First-principles data

Sr3Ga2O6 in R-3c by r2SCAN+U -> volume of the unit cell (hexagonal axes) 3196 Å³, number of formula units Z 18
hexagonal dicobalt silicide in P6_3/mmc by r2SCAN -> volume of the conventional unit cell 62.04 Å³, number of atoms in the cell 6
orthorhombic ScTaGe4 in F222 by SevenNet-l3i5 (machine-learned potential) -> cell volume (Z = 4) 418.4 Å³, volume per atom 17.43 Å³
Ba2VSeS4 in P-1 by r2SCAN+rVV10 -> volume of the unit cell (16 atoms) 433.6 Å³